Simulation summary

BiAgO2 in #11, at 600 K / r2SCAN+rVV10 / 50% thermal conductivity accumulation frequency: 36 1/cm / 90% thermal conductivity accumulation frequency: 246 1/cm
CdCaBaSe3 in #63 / r2SCAN+rVV10 shifted to the HSE06 gap / RI (long-wavelength limit): 2.38 / high-frequency relative permittivity: 5.67 / n(589 nm): 2.53 / long-wavelength birefringence: 0.011 / double refraction for 589 nm light: 0.009 / absorption threshold for vertical transitions at α = 1 μm⁻¹: 2.80 eV
Ti5Ta in Cm / r2SCAN / density of states at the Fermi energy: 1.02 per eV per atom
double perovskite CoFeLa2O6 in #148 / PBEsol+SOC / net magnetization: 0.50 Bohr magnetons per atom
CaPb4Te5 in #139 / r2SCAN+SOC / electron band mass: 0.07 mₑ
RuMo3 in #223, Ru-site Ag, 1 in 8 / LDA (remark: doubtful: it includes the strain energy of another functional's geometry) / substitution energy: 1.35 eV
NpGaInCl6 in #102 / r2SCAN+U / NN Np–Cl separation: 2.60 angstrom / NN Ga–Cl separation: 2.83 angstrom / NN In–Cl separation: 3.09 angstrom
C13H12N2O in #2 / r2SCAN+rVV10 / energy above hull (E_hull): 161 meV atom⁻¹ / cohesion energy: 5.13 eV atom⁻¹ / volumetric mass density: 1.43 g/cm3
Bi3SbSe6 in #11 / HSE06+SOC / undoped electrical conductivity over relaxation time at 600 K: 0.0022 ×10¹⁸ per Ω m s / undoped electrical conductivity over relaxation time at 900 K: 0.055 ×10¹⁸ per Ω m s
Sc2S3O12 in #167, mobile holes (h⁺) / r2SCAN+SOC / (PF/τ)_max (300 K): 4.6 ×10¹⁰ W/(m K² s) / (PF/τ)_max (600 K): 7.3 ×10¹⁰ W/(m K² s) / (PF/τ)_max (900 K): 8.5 ×10¹⁰ W/(m K² s)
Mg2GeO4 in #74, Mg-site Li, site 4e at 0 0.25 0.64, in the growth that favours it most / r2SCAN with HSE06 band edges (remark: further charges may be stable) / defect formation energy of the 0 charge state for EF at the valence band edge: 1.56 eV / defect formation energy of the -1 charge state for EF at the valence band edge: 3.22 eV
Co3GeSe5 in #10 / r2SCAN / net magnetization: 0.12 Bohr magnetons per atom
Cd6Te5Se in #157 / GLLB-SC / hole effective mass (harmonic mean over directions): 0.237 mₑ
FeSr2TlO5 in #36 / HSE06 / computed smallest direct gap: 2.72 eV / computed fundamental gap including spin–orbit effects: 2.70 eV
GaIn2Sr2 in #12 / r2SCAN (remark: metallic, and in good metals electrons carry most of the heat) / bulk-to-shear modulus ratio: 1.59 / speed of longitudinal sound waves: 3.61 km s⁻¹ / transverse speed of sound: 2.11 km s⁻¹ / average sound speed v_avg: 2.34 km s⁻¹ / Debye characteristic temperature: 224 K / theoretical minimum κL: 0.45 W/(m·K)
Zr2K2O5 in #52 / r2SCAN / computed band gap Eg: 4.53 eV
LiNaFr2Te2 in #115 / PBEsol / elastic stiffness coefficient c13: 12.75 GPa / elastic stiffness coefficient c33: 24.99 GPa / elastic stiffness coefficient c44: 6.43 GPa / Voigt-Reuss-Hill Poisson ratio ν_VRH: 0.291 / polycrystalline longitudinal sound velocity: 2.283 km s⁻¹ / shear sound speed (polycrystalline): 1.240 km s⁻¹
SnGeO4 in Cmmm, interstitial H, in the growth that favours it most / r2SCAN with HSE06 band edges / defect formation energy at mid-gap: -0.34 eV
Mn2BaO4 in #11 / r2SCAN+U / cell volume per atom: 13.9 A^3/atom
W2Se3S in #187, vacancy on the Se sublattice, site 2g at 0 0 0.19, in the growth that favours it most / r2SCAN+rVV10 with HSE06 band edges / defect formation energy of the 0 charge state for EF at the valence band edge: 2.06 eV / defect formation energy of the -1 charge state for EF at the valence band edge: 3.25 eV / defect formation energy of the -2 charge state for EF at the valence band edge: 4.40 eV
ZnSO4 in Pnma / r2SCAN / shear elastic modulus: 39 GPa / Young's modulus E: 101 GPa
InCoTeO6 in #149, electron transport / HSE06+SOC / thermopower at 300 K for a doping level of 1e+18 cm⁻³: -356 uV/K / thermopower at 300 K for a doping level of 1e+19 cm⁻³: -171 uV/K / thermopower at 300 K for a doping level of 1e+20 cm⁻³: -44 uV/K
Ga4IrFeY2 in #38 / r2SCAN / density of states at the Fermi energy: 0.50 per eV per atom
Mn5Si2 in #92 / r2SCAN / plasma frequency: 0.89 eV / root-mean-square Fermi velocity: 0.79 ×10⁵ m/s / ρ0λ product: 54.6 ×10⁻¹⁶ Ω m² / smallest intraband plasma frequency: 0.74 eV / highest plasma frequency ωp in any direction: 1.13 eV / ρλ product along the best axis: 36.1 ×10⁻¹⁶ Ω m²